With r2SCAN, we obtain for NiHf2N2 [I4/mmm, #139] a distance to the convex hull of 0.0 meV per atom, a crystal binding energy relative to isolated atoms of 6.95 eV atom⁻¹, a DOS(E_F) of 0.33 per eV per atom, a band-structure Sommerfeld coefficient γ_band of 3.90 mJ/(mol K²), a calculated density of 12.62 g/cm3 and a formation energy E_f calculated with spin–orbit coupling (SOC) of -1.556 eV atom⁻¹.
Calculations on Sc2HfZr [Pmm2, #25] with r2SCAN yield a distance to the convex hull of 83 meV per atom, a crystal binding energy relative to isolated atoms of 4.96 eV atom⁻¹, a DOS(E_F) of 1.26 per eV per atom, a band-structure Sommerfeld coefficient γ_band of 11.92 mJ/(mol K²), a calculated density of 6.29 g/cm3 and a formation energy E_f calculated with spin–orbit coupling (SOC) of 0.067 eV atom⁻¹.
Calculations on Mg2HfO4 [Fd-3m] with r2SCAN yield a phonon entropy S_ph(50 K) of 5.6 J/(mol K), a phonon entropy S_ph(100 K) of 23.8 J/(mol K), a phonon entropy S_ph(200 K) of 73.5 J/(mol K), a phonon entropy S_ph(298 K) of 119.7 J/(mol K), a phonon entropy S_ph(600 K) of 224.0 J/(mol K) and a phonon entropy S_ph(1000 K) of 308.7 J/(mol K).
With r2SCAN+rVV10, we obtain for amorphous Si89Al11 oxynitride with 35% N (remark: a learned potential made the glass) a vibrational entropy at 300 K of 1.46 k_B per atom and a zero-point energy per atom of 106 meV per atom.
With r2SCAN+U, we obtain for Y2MoO5 [Pnma, #62] a phonon entropy S_ph(50 K) of 4.8 J/(mol K), a phonon entropy S_ph(100 K) of 27.2 J/(mol K), a phonon entropy S_ph(200 K) of 87.2 J/(mol K), a phonon entropy S_ph(298 K) of 142.4 J/(mol K), a phonon entropy S_ph(600 K) of 264.0 J/(mol K) and a phonon entropy S_ph(1000 K) of 361.6 J/(mol K).
With r2SCAN, we obtain for FeNi2Rh5 [I4/mmm, #139] a distance to the convex hull of 43 meV per atom, a crystal binding energy relative to isolated atoms of 5.17 eV atom⁻¹, a DOS(E_F) of 0.95 per eV per atom, a band-structure Sommerfeld coefficient γ_band of 17.84 mJ/(mol K²) and a calculated density of 11.05 g/cm3.
With r2SCAN, we obtain for Sr2Pd2ZnGa [Ibam, #72] a distance to the convex hull of 74 meV per atom, a crystal binding energy relative to isolated atoms of 3.26 eV atom⁻¹, a DOS(E_F) of 0.54 per eV per atom, a band-structure Sommerfeld coefficient γ_band of 7.62 mJ/(mol K²) and a calculated density of 6.06 g/cm3.
Calculations on Sc3Hf2TaRu6 [Cmmm] with PBEsol+DMFT yield a Sommerfeld coefficient γ of 8.78 mJ/(mol K²).
Calculations on MgCN2 [R-3m, #166] with a learned potential, quasi-harmonic to first order, at constant pressure, without any electrons' part, on a structure that the potential relaxed and DFT didn't yield a constant-pressure heat capacity at 300 K from a machine-learning potential of 64.8 J/(mol K).
Calculations on Nb [Fddd, #70] with PBEsol+DMFT yield a Sommerfeld coefficient γ of 2.924 mJ/(mol K²). Experimentally, Nb (bcc, Im-3m) has a Sommerfeld coefficient of 7.79 mJ/(mol K²).
Calculations on YSb4Te7 [P-3m1, #164] with r2SCAN+rVV10 yield a distance to the convex hull of 74 meV per atom, a crystal binding energy relative to isolated atoms of 3.13 eV atom⁻¹, a DOS(E_F) of 0.36 per eV per atom, a band-structure Sommerfeld coefficient γ_band of 10.2 mJ/(mol K²), a calculated density of 6.19 g/cm3 and a formation energy E_f calculated with spin–orbit coupling (SOC) of -0.373 eV atom⁻¹.
With r2SCAN, we obtain for SrMgPt2Ga4 [Amm2, #38] a distance to the convex hull of 104 meV per atom, a crystal binding energy relative to isolated atoms of 3.94 eV atom⁻¹, a DOS(E_F) of 0.31 per eV per atom, a band-structure Sommerfeld coefficient γ_band of 5.76 mJ/(mol K²), a calculated density of 8.59 g/cm3 and a formation energy E_f calculated with spin–orbit coupling (SOC) of -0.652 eV atom⁻¹.
With r2SCAN, we obtain for Y2MgCo [P4/mmm, #123] a distance to the convex hull of 0.0 meV per atom, a crystal binding energy relative to isolated atoms of 3.81 eV atom⁻¹, a DOS(E_F) of 0.36 per eV per atom, a band-structure Sommerfeld coefficient γ_band of 3.40 mJ/(mol K²) and a calculated density of 4.52 g/cm3.
Calculations on Zr4Fe2IrRh [P4/mmm, #123] with PBEsol+DMFT yield a Sommerfeld coefficient γ of 41.176 mJ/(mol K²).
With PBEsol+DMFT, we obtain for TaWIr3Co3 [Amm2, #38] (at a pressure of 10 GPa) a Sommerfeld coefficient γ of 18.472 mJ/(mol K²).
With r2SCAN, we obtain for PtIn2 alloyed with Au at 1 of 7 Pt positions and Pb at 1 of 14 In positions a relative formation volume of -2.52 %, a ΔH_f of -0.537 eV/atom and a decomposition energy (compound minus competing phases) of 0.012 eV/atom.
With r2SCAN, we obtain for MgZr2Zn3 [P4/mmm, #123] a distance to the convex hull of 60 meV per atom, a crystal binding energy relative to isolated atoms of 3.15 eV atom⁻¹, a DOS(E_F) of 0.58 per eV per atom, a band-structure Sommerfeld coefficient γ_band of 8.22 mJ/(mol K²) and a calculated density of 6.21 g/cm3.
With r2SCAN, we obtain for CaMg8 [I4/mmm, #139] a distance to the convex hull of 41 meV per atom, a crystal binding energy relative to isolated atoms of 1.76 eV atom⁻¹, a DOS(E_F) of 0.47 per eV per atom, a band-structure Sommerfeld coefficient γ_band of 9.90 mJ/(mol K²) and a calculated density of 1.77 g/cm3.
With r2SCAN+rVV10, quasi-harmonic to first order, at constant pressure, with the electrons' part, if any, we obtain for CaGeSe2 [Pm, #6] a r2SCAN-calculated heat capacity Cp at 300 K of 96.8 J/(mol K).
With r2SCAN, we obtain for Zr2AsP [R3m] a distance to the convex hull of 48 meV per atom, a crystal binding energy relative to isolated atoms of 5.86 eV atom⁻¹, a DOS(E_F) of 0.17 per eV per atom, a band-structure Sommerfeld coefficient γ_band of 1.56 mJ/(mol K²) and a calculated density of 6.15 g/cm3.
With r2SCAN, we obtain for Ti6C3O2 [C2/m, #12] a distance to the convex hull of 0.0 meV per atom, a crystal binding energy relative to isolated atoms of 6.83 eV atom⁻¹, a DOS(E_F) of 0.31 per eV per atom, a band-structure Sommerfeld coefficient γ_band of 7.9 mJ/(mol K²) and a calculated density of 4.98 g/cm3.
Calculations on Sc6GeAs5 [C2/m] with r2SCAN yield a distance to the convex hull of 50 meV per atom, a crystal binding energy relative to isolated atoms of 4.96 eV atom⁻¹, a DOS(E_F) of 0.22 per eV per atom, a band-structure Sommerfeld coefficient γ_band of 6.4 mJ/(mol K²) and a calculated density of 4.82 g/cm3.
Calculations on SrCa2Sb2 [P-3m1, #164] with r2SCAN yield a softest optical mode frequency at q = 0 (negative if unstable) of 74.94 1/cm, a mean coefficient of linear thermal expansion at T = 300 K of 13.12 10⁻⁶/K, a Grüneisen constant γ at 300 K of 1.151, an isobaric heat capacity at 300 K of 122.30 J/(mol K) and a 298.15 K entropy of 206.65 J/(mol K).
With PET-MAD, harmonic, at constant volume, on a structure that the potential relaxed and DFT didn't, we obtain for Ba3YInSb4 [Pnma, #62] a harmonic heat capacity at 298 K by a learned potential of 220.5 J/(mol K).